First-principles data

monoclinic chromium(III) chloride was studied in vdW-DF-cx, where its enthalpy of formation equals -1.28 eV atom⁻¹. Experiment gives it a formation enthalpy of -570.3 kJ/mol (monoclinic, 298 K). Within r2SCAN+D3(BJ), rhombohedral potassium niobate (R3m, No. 160) (-4.5% equibiaxial strain in (112̄0)) is found to have a computed direct gap E_g,dir of 3.376 eV. Within r2SCAN meta-GGA, Fe₃ZnSb₁₂ (R3̄, No. 148) is found to have a shortest Fe–Sb distance of 2.54 Å and a shortest Zn–Sb distance of 2.75 Å. SrVSeO6 (P-31c) was studied in r2SCAN shifted to the HSE06 gap, where its static refractive index n(0) equals 2.00, its clamped-ion dielectric permittivity ε(∞) equals 4.02, its n at 589 nm equals 2.08, its birefringence Δn at long wavelengths equals 0.207, its 589 nm birefringence equals 0.268 and its Abbe number (ν_d) equals 14. Within r2SCAN+rVV10, Cs₂Pb₂O₃ (I2₁3, No. 199) (T = 300 K) is found to have a frequency at 50% cumulative lattice thermal conductivity of 20 cm-1 and a frequency at 90% cumulative lattice thermal conductivity of 51 cm-1. Within r2SCAN meta-GGA, Ca₂Ir₄Ge₃As (P4̄m2, No. 115) is found to have an interband contribution to ε_2 at 0.5 eV of 70, an interband contribution to ε_2 at 0.75 eV of 34, an interband contribution to ε_2 at 1 eV of 28, an interband contribution to ε_2 at 1.25 eV of 29, an interband contribution to ε_2 at 1.5 eV of 30 and an interband contribution to ε_2 at 2 eV of 17. Sn₂ClF₃ (P2₁/m, No. 11) was studied in r2SCAN+rVV10, where its effective mass of holes at an angle of 3° to [101̄] equals 0.71 m_0, its m_h* along b equals 1.0 m_0 and its effective mass of holes at an angle of 23° to [101] equals 3.2 m_0. The Y_{Ga} defect in perovskite YGaO₃ (under the most favorable growth conditions for the defect) was studied in r2SCAN with HSE06 band edges, where its defect formation energy at mid-gap equals 1.54 eV.